## GaAl2PAs2 [Imm2]
LDA results
volume of the conventional unit cell (12 atoms): 258.9 Å³

## intermetallic HfZrMoGa [P4mm]
HISS results
volume of the conventional unit cell: 74.45 Å³
number of formula units Z: 1

## delta-AuSn
r2SCAN results
volume of the conventional unit cell (4 atoms): 92.00 Å³

## NaGeIrO4 [P4_122]
r2SCAN results
volume of the conventional unit cell: 321.7 Å³
number of formula units Z: 4